La2Zn3InGa4 (P-4m2) / r2SCAN / size of the In NMR quadrupolar coupling C_Q: 156 MHz / highest pure quadrupole resonance frequency of indium: 25.9 MHz